First-principles data

Task: estimate the PBE+D3(BJ) result for ZnSiN2 (P-6m2).
Answer: unit cell volume (4 atoms) 46.10 Å³